Computed values

Crystal & Space group & Theory & Result \\
\hline
SrCaSn$_{2}$O$_{6}$ & P4/mmm & GGA-PBEsol & volume of the conventional unit cell 132.2 Å³; number of atoms in the cell 10 \\
NaCaBi & P-62m & r²SCAN & cell volume (9 atoms) 272.9 Å³ \\
LaPr$_{17}$Dy$_{6}$O$_{36}$ & P1 & r²SCAN & unit cell volume (Z = 1) 1023 Å³ \\
GaAlNAs & P3m1 & r²SCAN & unit cell volume (Z = 1) 66.25 Å³ \\
CaSn$_{4}$Te$_{5}$ & I4/mmm & r²SCAN & volume of the unit cell 651.8 Å³; number of atoms in the cell 20 \\
Sr$_{2}$CaSe$_{3}$ & P$\bar{3}$m1 & r²SCAN & unit cell volume (6 atoms) 176.0 Å³ \\
KScSSe & P3m1 & WC & cell volume V (Z = 1) 104.9 Å³ \\
HgCoC$_{4}$N$_{4}$Se$_{4}$ & I$\bar{4}$ & MACE-MPA-0 (machine-learned potential) & volume of the conventional unit cell 665.8 Å³; number of atoms in the cell 28 \\
Zr$_{2}$SiAs$_{3}$ & P$\bar{4}$m2 & r²SCAN & volume of the unit cell (6 atoms) 111.3 Å³; volume per atom 18.55 Å³ \\
beta-MgCl2 & P-3m1 & rVV10 & unit cell volume 67.00 Å³; number of atoms in the cell 3; volume per atom 22.33 Å³ \\
U$_{2}$N$_{2}$Te & P$\bar{3}$m1 & r²SCAN & volume of the unit cell 97.82 Å³; number of atoms in the cell 5 \\
β-plumbous fluoride & - & GGA-PBE & unit cell volume 211.9 Å³; number of atoms in the cell 12 \\
In$_{3}$BiO$_{7}$ & Cmcm & SevenNet-0 (machine-learned potential) & volume of the conventional unit cell (Z = 4) 590.1 Å³ \\
K2TlTaO4 & Fmm2 & r²SCAN & conventional cell volume (32 atoms) 689.9 Å³ \\
Bi$_{3}$SeBr$_{7}$ & P3m1 & r²SCAN & conventional cell volume 398.0 Å³; number of atoms in the cell 11 \\
NbTi$_{2}$SiC$_{4}$ & P3m1 & MACE-MPA-0 (machine-learned potential) & unit cell volume (8 atoms) 102.9 Å³ \\